cobalt aluminide (CoAl) (R-3m) by DFT-LDA -> unit cell volume (hexagonal axes, Z = 3) 69.09 Å³